Simulation summary

1. TaVW2 (P2/m): SevenNet-0 (machine-learned potential) cell volume V 64.33 Å³, number of formula units Z 1